Computed values

## Ca-Rh-Pt-Ga compound CaRhPtGa₂ (P4/nmm, #129)
MACE-MPA-0 (machine-learned potential) results
unit cell volume: 189.1 Å³
number of formula units Z: 2
volume per atom: 18.91 Å³

## Zn₈S₆TeSe (Pm, #6)
PBEsol results
unit-cell volume: 328.9 Å³
number of formula units Z: 1

## pyrochlore Cd₂Nb₂O₇
r2SCAN+rVV10 results
cell volume: 1111 Å³
number of formula units Z: 8
volume per atom: 12.63 Å³

## InAl₄PSb₄ (R3m, #160)
MACE-MPA-0 (machine-learned potential) results
unit cell volume (hexagonal axes): 866.7 Å³
number of atoms in the cell: 30

## potassium iron ruthenium oxide (KFeRuO₄) (I4̄, #82)
PBE results
volume of the conventional unit cell (14 atoms): 250.9 Å³

## Ir-Pt-Cu compound IrPt₂Cu (Cmmm, #65)
r2SCAN results
unit cell volume: 113.3 Å³
number of formula units Z: 2

## Li₂SeO₃ (Cc, #9)
MACE-MPA-0 (machine-learned potential) results
cell volume V (Z = 4): 290.8 Å³
volume per atom: 12.12 Å³

## anatase IrO₂ (I4₁/amd, #141)
PBEsol results
unit cell volume: 143.7 Å³
number of atoms in the cell: 12
volume per atom: 11.98 Å³

## magnesium zinc oxide (Mg₂Zn₃O₅) (R3m, #160)
PET-MAD-S 1.6 (machine-learned potential) results
unit cell volume (hexagonal axes): 354.5 Å³
number of formula units Z: 3

## chromium indium selenide (CrInSe₃) (Cmc2₁, #36)
rev-vdW-DF2 results
cell volume: 472.4 Å³
number of atoms in the cell: 20

## palladium platinum tin sulfide (PdPtSn₂S₈) (P1̄, #2)
rVV10 results
unit-cell volume (Z = 1): 257.3 Å³

## CaNi2P4 (I4/mmm)
r2SCAN results
unit cell volume: 228.7 Å³
number of atoms in the cell: 14
volume per atom: 16.34 Å³

## Zr-Ru-Rh compound Zr₂RuRh (P4/mmm, #123)
r2SCAN results
unit cell volume (Z = 1): 69.88 Å³
volume per atom: 17.47 Å³

## zirconium titanium oxide (ZrTi₃O₈) (Cm, #8)
PBE results
cell volume: 309.6 Å³
number of formula units Z: 2

## Sr₂ZnPAs (Cmc2₁, #36)
PBEsol results
cell volume (20 atoms): 506.9 Å³

## CsKH₂I₄ (I422, #97)
TPSSh results
unit cell volume: 668.4 Å³
number of formula units Z: 2

## cesium gold sulfide (CsAuS) (Cmcm, #63)
r2SCAN+rVV10 results
unit cell volume: 387.0 Å³
number of formula units Z: 4

## Cu2In2O5 (P2/c)
r2SCAN results
volume of the conventional unit cell: 428.8 Å³
number of formula units Z: 4

## LiAgF6 (P-31c)
r2SCAN+rVV10 results
unit-cell volume (Z = 2): 200.8 Å³

## InAl2P2As (I-4m2)
HSE03 results
volume of the unit cell: 275.2 Å³
number of atoms in the cell: 12

## Sr₃CaCl₄Br₄ (Cm, #8)
r2SCAN results
cell volume V: 761.8 Å³
number of formula units Z: 2

## antiperovskite Li₃SeF
r2SCAN results
unit-cell volume (5 atoms): 61.61 Å³
volume per atom: 12.32 Å³

## Cs2ZnGe3S8 (P21/c)
PBE0 results
remark: it relaxed far from the starting structure
unit cell volume (56 atoms): 1692 Å³
volume per atom: 30.21 Å³

## molybdenum oxide (Mo₅O₁₄) (P2/m, #10)
r2SCAN+U results
unit-cell volume (Z = 2): 570.0 Å³
volume per atom: 15.00 Å³

## Ba2GaSe3 (C2/c)
r2SCAN results
conventional cell volume (48 atoms): 1567 Å³

## B₂NP (P6̄m2, #187)
LDA results
volume of the conventional unit cell (Z = 1): 46.56 Å³
volume per atom: 11.64 Å³

## calcium lead zirconium oxide (CaPbZr₂O₆) (P4/mmm, #123)
PBEsol results
volume of the conventional unit cell (10 atoms): 139.4 Å³

## W-Mo-Ru compound WMoRu₂ (Cmmm, #65)
MS2 results
cell volume V: 116.7 Å³
number of formula units Z: 2

## Sr-Pd-Au compound Sr₃Pd₇Au₂ (R3̄m, #166)
r2SCAN results
unit cell volume (hexagonal axes): 716.0 Å³
number of formula units Z: 3
volume per atom: 19.89 Å³

## Pb₅Mg₂Se₂Te₅ (R3m, #160)
GFN1-xTB (tight binding) results
conventional cell volume (hexagonal axes): 1109 Å³
number of atoms in the cell: 42
volume per atom: 26.40 Å³

## zirconium nickel silicide (Zr₂NiSi) (Pmmn, #59)
PBEsol results
conventional cell volume (Z = 2): 136.1 Å³

## Ti-Ir-Rh compound TiIrRh (P2/c, #13)
r2SCAN results
unit cell volume (Z = 8): 345.7 Å³